formula & symmetry & method & result \\
\hline
TaNbMoSi6 & P2 & PBEsol & unit cell volume 125.8 Å³; number of formula units Z 1 \\
Ca4Ni & Pm-3m & PET-OMat-S (machine-learned potential) & cell volume V 171.7 Å³; number of atoms in the cell 5; volume per atom 34.33 Å³ \\